According to DFT-r2SCAN, In₃Pt₂Y₃ in P6̄2m has a computed band gap of 0.00 eV. At the optB86b-vdW level, Pb2BiNbO6 in C2/m shows a computed band gap of 1.68 eV. According to DFT-HSE06, SnF4 in I4/mmm has a computed band gap of 5.73 eV. According to rev-vdW-DF2, La₂PoTe in P4/mmm has a computed band gap of 0.00 eV.